{"compound": "monoclinic Sr4Dy2NiAl2O11", "space_group": "C2/m, no. 12", "method": "HSE", "remark": "4f levels left out", "calculated direct band gap [eV]": 4.47}
{"compound": "tetragonal HfTiMnCo", "space_group": "P4mm, no. 99", "method": "r²SCAN", "largest on-site spin moment (sphere-integrated) [Bohr magnetons]": 1.12}
{"compound": "Na2AcYS4", "space_group": "P2/m", "system": "at 4.5 GPa", "method": "r²SCAN", "remark": "without LO-TO splitting", "highest phonon wavenumber at q = 0 (without LO–TO splitting) [cm⁻¹]": 296}
{"compound": "NaCl-type PaC", "method": "r²SCAN", "B0 [GPa]": 180}
{"compound": "triclinic MnP2O7", "space_group": "P-1, no. 2", "system": "at T = 600 K", "method": "r2SCAN+U", "lattice thermal conductivity along the a axis within a single 100 nm grain [W m⁻¹ K⁻¹]": 4.3, "lattice thermal conductivity along the b axis within a single 100 nm grain [W m⁻¹ K⁻¹]": 3.4, "c-axis lattice thermal conductivity of a single 100 nm grain [W m⁻¹ K⁻¹]": 2.7}
{"compound": "tetragonal ZrSn2", "space_group": "I4_1/amd, no. 141", "system": "using the ZrIn2 cell parameters", "method": "r²SCAN", "density of states within about 0.4 eV of the Fermi energy [states/eV per atom]": 0.551}
{"compound": "hexagonal Ti6MnSb2", "space_group": "P-62m, no. 189", "method": "r²SCAN", "Mn spin moment magnitude (with SOC) [Bohr magnetons]": 2.28}
{"compound": "hexagonal HfTiCAs", "space_group": "P6_3mc, no. 186", "method": "r²SCAN", "V/N [A^3/atom]": 14.6}